Q: What does r2SCAN+rVV10 shifted to the HSE06 gap give for CsPb$_2$BiBr$_8$ (P2/m)?
A: The static index of refraction (electronic only) is 2.13, the ion-clamped dielectric constant is 4.52, the refractive index at a wavelength of 589 nm is 2.26, the Δn(λ → ∞) is 0.119, the birefringence Δn at 589 nm is 0.154 and the Abbe number (ν$_d$) is 10.

Q: What does r²SCAN give for Li$_4$Ca$_2$MgSi$_2$N$_6$ (C2/m)?
A: The absolute value of eQV_zz/h at the calcium nucleus is 1.53 MHz, the frequency of the uppermost Ca NQR line is 0.321 MHz, the V$_{zz}$(Mg) is 4.50 ×10²¹ V/m², the EFG asymmetry (Mg) is 0.18, the absolute value of eQV_zz/h at the magnesium nucleus is 21.6 MHz and the frequency of the uppermost Mg NQR line is 6.45 MHz.

Task: estimate the r2SCAN+rVV10 result for AcCuUS$_5$ (C2/c).
Answer: energy above the convex hull 150 meV/atom, cohesive energy 5.12 eV per atom, crystal density 5.92 g/cm³ and DFT+SOC formation energy -1.468 eV per atom

Task: estimate the r2SCAN+rVV10 result for C$_6$H$_{14}$Bi$_2$I$_8$N$_2$O$_4$S$_2$ (P2$_1$).
Answer: closest Bi–I contact distance 2.90 Å

Task: estimate the r2SCAN+rVV10 result for a BaAu$_2$O$_4$(112) (I4$_1$/a)/BaS(100) (Fm$\bar{3}$m) stack.
Answer: minimum distance across the interface d$_{min}$ 1.65 Å and interface dipole barrier 1.81 eV

Task: estimate the GW (G0W0@r2SCAN) result for CrFeP (Pnma).
Answer: calculated lowest direct bandgap 0.59 eV, calculated band gap including spin-orbit coupling 0.48 eV, quasiparticle weight at the valence band maximum 0.68 and spectral weight of the quasiparticle peak at the CBM 0.69

Q: What does HSE06 with spin–orbit coupling give for p-type carriers in Ag$_2$SnSe$_2$S (Cmc2$_1$)?
A: The Seebeck coefficient (1e+18 cm⁻³ doping, 900 K) is 144 μV K⁻¹, the Seebeck coefficient (1e+19 cm⁻³ doping, 900 K) is 524 μV K⁻¹, the Seebeck coefficient (1e+20 cm⁻³ doping, 900 K) is 339 μV K⁻¹ and the Seebeck coefficient (1e+21 cm⁻³ doping, 900 K) is 153 μV K⁻¹.

Task: estimate the r2SCAN+rVV10 result for C$_{18}$H$_{34}$MnN$_4$O$_{14}$ (P$\bar{1}$).
Answer: magnetization M 0.07 μ_B/atom

Q: What does r2SCAN+rVV10 give for NpIBr3 (Pmma)?
A: The ΔE to next VB (same spin) is 0.06 eV.

Q: What does r2SCAN+U give for NaLi2MnO4 (Pmn21)?
A: The Curie point T$_c$ is 11 K, the mean-field critical temperature is 15 K, the Weiss constant θ is 15 K, the magnon bandwidth is 7.1 meV, the magnon stiffness is 14 meV Å² and the micromagnetic exchange stiffness is 0.12 pJ/m.

Task: estimate the r²SCAN result for HfNi$_3$ (R$\bar{3}$m).
Answer: shortest Ni–Ni distance 2.43 Å and closest Hf–Ni contact distance 2.62 Å

Q: What does r²SCAN give for Cu$_2$PSe$_3$ (Imm2)?
A: The average volume per atom is 20.6 Å³ per atom.